DFT results

With PET-MAD, harmonic, at constant volume, on a structure that the potential relaxed and DFT didn't, we obtain for SrY2ZnO5 (P4/ncc, no. 130) a harmonic heat capacity at 298 K by a learned potential of 187.2 J/(mol K).

With PET-OMat, harmonic, at constant volume, on a structure that the potential relaxed and DFT didn't, we obtain for VPt2Al3 (C2/m, no. 12) a harmonic heat capacity at 298 K by a learned potential of 136.2 J/(mol K).

With PET-MAD, harmonic, at constant volume, on a structure that the potential relaxed and DFT didn't, we obtain for Ba3La2Sb4 (P-1, no. 2) a harmonic heat capacity at 298 K by a learned potential of 221.4 J/(mol K).

With PET-OMat, harmonic, at constant volume, on a structure that the potential relaxed and DFT didn't, we obtain for AgCo2O4 (P2/c) a harmonic heat capacity at 298 K by a learned potential of 128.8 J/(mol K).